CdGeNSr2 (P2_1/m, no. 11)
functional: PET-OMat-S (machine-learned potential)
conventional cell volume: 257.0 Å³
number of formula units Z: 2

G-phase Co16Ge7Nb6
functional: r²SCAN
conventional cell volume (Z = 4): 1467 Å³

LiSc2CoC4 (Immm)
functional: PBEsol
conventional cell volume (16 atoms): 165.1 Å³
volume per atom: 10.32 Å³

Ba3O9ScTi2 (P-3m1, no. 164)
functional: HSE06
remark: doubtful: the cell isn't fully relaxed
conventional cell volume (Z = 1): 199.6 Å³

AlNSi2TiZr4 (C2/m, no. 12)
functional: r²SCAN
conventional cell volume: 602.3 Å³
number of formula units Z: 4
volume per atom: 16.73 Å³

CSi (P-6m2, no. 187)
functional: PET-OMat-S (machine-learned potential)
conventional cell volume (Z = 1): 18.29 Å³

I2S2Zr (P-1, no. 2)
functional: r2SCAN+rVV10
conventional cell volume: 308.8 Å³
number of formula units Z: 2
volume per atom: 30.88 Å³

Ge3S2Se (Immm, no. 71)
functional: MACE-MPA-0 (machine-learned potential)
conventional cell volume (12 atoms): 253.2 Å³

Al3CuGe2InMg2 (Amm2, no. 38)
functional: r2SCAN+SOC
conventional cell volume: 322.4 Å³
number of atoms in the cell: 18
volume per atom: 17.91 Å³

alpha-V2O5 (Pmmn)
functional: PBEsol
conventional cell volume (14 atoms): 174.9 Å³

MgZrF6 (R-3)
functional: r²SCAN
conventional cell volume (hexagonal axes): 361.2 Å³
number of formula units Z: 3

Cs2K4Fe2O5 (C2/m)
functional: r²SCAN
conventional cell volume: 547.6 Å³
number of atoms in the cell: 26
volume per atom: 21.06 Å³

GeSe2 (P4_12_12, no. 92)
functional: LDA
conventional cell volume: 299.5 Å³
number of atoms in the cell: 12

Er2NiSn6 (Cmmm, no. 65)
functional: r²SCAN
conventional cell volume: 426.8 Å³
number of formula units Z: 2
volume per atom: 23.71 Å³

ordered Sn0.25Ge0.75 (R3m, no. 160)
functional: r²SCAN
conventional cell volume (hexagonal axes, 12 atoms): 310.3 Å³
volume per atom: 25.86 Å³

Ga2Pt3Sr (P6/mmm, no. 191)
functional: rSCAN
conventional cell volume (Z = 1): 110.5 Å³

AgHgRbS2 (I-4m2, no. 119)
functional: PBEsol
conventional cell volume (10 atoms): 242.5 Å³

Si2N2O (Cmc21)
functional: SevenNet-0+D3(BJ) (machine-learned potential)
conventional cell volume: 238.2 Å³
number of atoms in the cell: 20

chalcopyrite CuInSe2 (I-42d, no. 122)
functional: r²SCAN
conventional cell volume (Z = 4): 393.2 Å³

Mg2Ni2Sc3 (Cmmm, no. 65)
functional: PET-OMat-S (machine-learned potential)
conventional cell volume: 275.5 Å³
number of formula units Z: 2

Co2FeInN (P4/mmm, no. 123)
functional: r²SCAN
remark: doubtful
conventional cell volume: 57.10 Å³
number of atoms in the cell: 5

In2La (Fd-3m, no. 227)
functional: r²SCAN
conventional cell volume: 654.7 Å³
number of atoms in the cell: 24

CoPd3Ru2 (R32, no. 155)
functional: PBEsol
conventional cell volume (hexagonal axes): 243.3 Å³
number of formula units Z: 3
volume per atom: 13.52 Å³

C2CaO6Pb (P-1, no. 2)
functional: r²SCAN
conventional cell volume (20 atoms): 265.0 Å³
volume per atom: 13.25 Å³